First-principles data

We ran r2SCAN shifted to the HSE06 gap on Cs₂LaPuO₆ (Fm3̄m) and found that its refractive index at long wavelengths is 2.17, its electronic permittivity is 4.71, its refractive index at 589 nm is 2.29, its Abbe number is 11, its onset of direct absorption at 1 per μm is 3.24 eV and its calculated onset above band gap is 0.20 eV.
We ran HSE on Ba₂Mg₃H₁₀ (C2/m) and found that its calculated band gap is 4.04 eV.
We ran r2SCAN+rVV10 on In–Ga–Zr–O glass (16.7 at.% In, 11.4 at.% Ga, 9.9 at.% Zr and 62 at.% O) (remark: a learned potential made the glass; this method failed its lab check; its conductivities tend to be low) and found that its Allen-Feldman thermal conductivity (100 K) is 0.467 W/(m K), its Allen-Feldman thermal conductivity (150 K) is 0.627 W/(m K), its Allen-Feldman thermal conductivity (200 K) is 0.737 W/(m K), its Allen-Feldman thermal conductivity (250 K) is 0.813 W/(m K), its Allen-Feldman thermal conductivity (400 K) is 0.931 W/(m K) and its Allen-Feldman thermal conductivity (500 K) is 0.966 W/(m K).
We ran HSE on Sr₂WAlO₆ (Fm3̄m) and found that its formation energy is -2.74 eV/atom.
When CaLaRh₂As₂ (Imm2) is calculated with r²SCAN, the nearest neighbours (Rh–As) is 2.40 Å, the nearest neighbours (La–Rh) is 3.16 Å and the nearest neighbours (Ca–As) is 3.19 Å.
When BiVO₃F (P2₁/c) is calculated with r2SCAN+U, the electron density of states mass is 5.7 m_e, the effective density of conduction states at 300 K is 3.4e+20 per cm³, the distance to the next conduction band of its spin is 0.00 eV, the distance to the conduction bottom of the other spin is 0.71 eV, the hole mass is 17 m_e and the hole density of states mass is 14 m_e.
When LaCuZrN2 (Pm) is calculated with r²SCAN, the density is 7.47 g/cm³, the energy above competing phases is 61 meV/atom, the cohesive energy is 5.96 eV/atom and the states at Fermi level is 0.24 per eV per atom.
When NdRh₂Si₂ (I4/mmm) is calculated with r²SCAN, the mean Bader basin volume (Nd) is 18.3 Å³, the mean Bader basin volume (Rh) is 18.7 Å³ and the mean Bader basin volume (Si) is 14.5 Å³.
When NbNiCu (Imm2) is calculated with r²SCAN, the absorption of a small sphere in water (400 to 700 nm) is 11 μm²/μm³ and the absorption of a small sphere in water (700 to 1350 nm) is 4.2 μm²/μm³.
When CaY2Te4 (Imma) is calculated with r2SCAN+rVV10, the mean on site force constant (Ca) is 66 N/m, the mean on site force constant (Y) is 101 N/m and the mean on site force constant (Te) is 82 N/m.
When the 121Sb Mössbauer spectrum of MgAg₄Sb (C2/m) is calculated with r²SCAN, the isomer shift against InSb (Sb) is -1.94 mm/s, the quadrupole coupling (Sb) is 5.63 mm/s, the field gradient Vzz (Sb) is -12.8 ×10²¹ V/m² and the field gradient's asymmetry (Sb) is 0.32.
We ran r2SCAN+rVV10 on ZnSe (110) [F4̄3m] grown on La₂O₃ (110) [Ia3̄] and found that its work of separation is 1.21 J/m², its shortest distance across is 1.93 Å and its interface dipole is 2.82 eV.
We ran HSE06+SOC on p-type carriers in ScAl₃C₃ (P6₃/mmc) and found that its Seebeck coefficient at 600 K (doping 1e+18 per cm³) is 500 μV/K, its Seebeck coefficient at 600 K (doping 1e+19 per cm³) is 307 μV/K and its Seebeck coefficient at 600 K (doping 1e+20 per cm³) is 131 μV/K.
When interstitial O in Y2Mo4O15 (P21/c) (in the growth that favours it most) is calculated with r2SCAN with HSE06 band edges, the formation energy with Fermi level at valence band top (charge 0) is 2.17 eV, the formation energy with Fermi level at valence band top (charge -1) is 4.86 eV and the formation energy with Fermi level at valence band top (charge -2) is 8.20 eV.
When BiAl₂S₄ (P4/nnc) is calculated with r²SCAN, the electrons per atom (filled shells, Bi 6s) is 1.9, the band centre from the valence band top (filled shells, Bi 6s) is -9.50 eV, the electrons per atom (filled shells, Bi 6p) is 2.4, the electrons per atom (filled shells, Al 3p) is 1.6, the electrons per atom (filled shells, S 3p) is 4.7 and the band centre from the valence band top (filled shells, S 3p) is -2.21 eV.
When PrLuO₃ (Pnma) is calculated with r²SCAN, the highest polar longitudinal frequency is 609 cm-1.
We ran r²SCAN on CaLaMg4 (Imm2) and found that its nearest neighbours (Mg–Mg) is 2.97 Å, its nearest neighbours (Ca–Mg) is 3.47 Å and its nearest neighbours (La–Mg) is 3.49 Å.
When Cs2ZnTiS4 (Fddd) is calculated with r2SCAN+rVV10, the hole mass (along a) is 1.3 m_e and the hole mass (along b) is 2.1 m_e.
We ran r2SCAN+SOC on CB electrons in MgHfN₂ (I4₁/amd) and found that its Seebeck coefficient at 300 K (doping 1e+18 per cm³) is -367 μV/K, its Seebeck coefficient at 300 K (doping 1e+19 per cm³) is -180 μV/K and its Seebeck coefficient at 300 K (doping 1e+20 per cm³) is -52 μV/K.
When Sr₂Au₃Zn₄Ga (P4̄m2) is calculated with r²SCAN, the plasma frequency is 5.02 eV, the rms Fermi velocity is 6.89 ×10⁵ m/s, the resistivity times mean free path is 14.6 ×10⁻¹⁶ Ω m², the lowest plasma frequency is 3.45 eV, the highest plasma frequency is 5.65 eV and the resistivity times mean free path along best axis is 11.5 ×10⁻¹⁶ Ω m².
We ran r²SCAN on double perovskite Sr₂TbRuO₆ (evaluated at temperature T = 600 K) and found that its lattice thermal conductivity (a) is 1.7 W/(m K), its lattice thermal conductivity (b) is 1.7 W/(m K) and its lattice thermal conductivity (c) is 1.7 W/(m K).
We ran r2SCAN+SOC on Na₂C₆O₄Br₂·4H₂O (P1̄) and found that its undoped Seebeck coefficient (900 K) is 798 μV/K.
We ran r²SCAN on a (100)-oriented Ba₃GeO₅ surface (I4/mcm) (outermost layer Ba, subsurface 2 O) and found that its surface energy is 0.80 J/m2.
We ran r²SCAN on a (100)-oriented ordered Ge₀.₂₅Si₀.₇₅ surface (P4̄m2) (outermost layer a half layer of Si, subsurface GeSi) and found that its surface energy is 1.72 J/m2.
When V₂Fe₂Co (Cmc2₁) is calculated with r²SCAN, the magnetisation is 0.59 T and the spin polarisation at Fermi level is 1 %.
When hexagonal Mn₅Ge₃ ((0001) plane strained biaxially by +2.4%, remaining dimensions unchanged) is calculated with PBEsol+DMFT, the largest lasting moment of a d shell in the paramagnet is 3.039 μB and the largest instantaneous moment of a d shell is 3.314 μB.
When TaAl₄ (I4/m) is calculated with LDA, the volume is 15.7 Å³/atom.
When Ba₂Ge₂Te₅ (Pna2₁) is calculated with r2SCAN+rVV10, the energy above hull is 0.0 meV/atom, the cohesive energy is 3.82 eV/atom, the density is 5.69 g/cm³ and the formation energy with spin-orbit coupling is -1.023 eV/atom. In experiments on Ba2Ge2Te5 (Pna21), the density is 5.76 g/cm³ (orthorhombic, directly measured).
We ran r2SCAN+rVV10 on K₂HgGeSe₄ (I4̄2m) and found that its bulk over shear modulus is 1.87, its longitudinal sound speed is 3.00 km/s, its transverse sound speed is 1.68 km/s, its mean sound speed is 1.87 km/s, its Debye temperature is 185 K and its minimum lattice thermal conductivity is 0.39 W/(m K).
When Sc6Ge2AsTe3 (C2/m) is calculated with r²SCAN, the nearest neighbours (Sc–Ge) is 2.69 Å, the nearest neighbours (Sc–As) is 2.74 Å and the nearest neighbours (Sc–Te) is 2.98 Å.
We ran r²SCAN on La₃Y₅S₈ (R3̄m) and found that its calculated band gap is 0.00 eV.
When the S–O complex (S_N–O_N) in w-AlN is calculated with HSE (remark: shallow levels aren't counted), the highest stable charge is 2 e and the lowest stable charge is 0 e.